DFT results

We ran Meep, on r2SCAN+rVV10 on Na2PtTe2 in Cmc21 (gap: own, wavelength: 365, period: 100, width: 30, height: 150) and found that its wire grid's extinction ratio at 365 nm is 18.9 dB and its wire grid's transmittance at 365 nm is 68 %.